First-principles data

Compound; Space group; Functional; Remark; Result
KLa2GeCl2; P-3m1; r2SCAN+rVV10; -; net magnetic moment 0.00 μB per formula unit
La2PtVO6; P4/mmm; PBEsol; another spin order may be lower; magnetic moment per formula unit 1.86 μB
Na2US3; C2/m; r2SCAN; the magnetic order is undecided; magnetic moment per formula unit 2.00 μB
Sr7Mg16PtP16; Cm; PBEsol; -; magnetic moment per formula unit 0.00 μB
K5Bi5Te4S6; P-1; r2SCAN+rVV10; -; total spin moment 0.00 μB per formula unit
MgMn3STe3; Amm2; r2SCAN; not the ground state; total spin moment per formula unit 15.00 μB
CaIn2P2; R-3m; PBE; -; total magnetic moment 0.00 μB/formula unit
Sc2HfZr; R3m; r2SCAN; -; magnetic moment 0.7 μB/formula unit
SrCa3Pd; Pm-3m; r2SCAN; -; total moment μ_tot 0.35 μB per formula unit
K3CaPu2O6; C2/m; r2SCAN+U; -; total magnetic moment 9.0 μB/formula unit
TaCo3Zn2; P4/mmm; HSE06; "doubtful: the cell isn't fully relaxed; another spin order may be lower"; magnetic moment 4.69 μB per formula unit
CaDy2Ta2WN6; C2221; r2SCAN; 4f moments left out; magnetic moment 0.00 μB/formula unit
Zr3MoN5; P-1; r2SCAN+rVV10; -; net moment m per formula unit 0.00 Bohr magnetons
YAuO2; P63/mmc; HSE06; -; total magnetic moment 0.00 μB per formula unit
SrNi2Al5; Immm; r2SCAN; -; total moment μ_tot 0.00 μB per formula unit
Tl3Mg2USe6; C2/m; r2SCAN+rVV10; -; magnetic moment 0.00 μB per formula unit
bismuth orthovanadate; C2221; r2SCAN; -; net magnetic moment 0.00 μB per formula unit
Sc6O5N; P-3m1; PBEsol; -; net moment per formula unit 0.00 μB
UCoSi; Pnma; r2SCAN; the magnetic order is undecided; net moment per formula unit 0.00 μB
Mg5Zn2NiTe8; Imm2; r2SCAN; -; net magnetic moment 0.00 μB/formula unit
bismuth indate; R3c; r2SCAN+rVV10; -; net magnetic moment 0.00 μB/formula unit
CsFeSiO4; Pna21; r2SCAN; -; total spin moment 0.00 μB/formula unit
Ta4VGeC4; P3m1; r2SCAN; -; magnetic moment 0.00 μB/formula unit
ScMnFeSi2; I-4m2; r2SCAN; -; total magnetic moment per formula unit 4.19 μB